CoAl (space group P63/mmc) by LDA (remark: doubtful) => unit cell volume (4 atoms) 45.94 Å³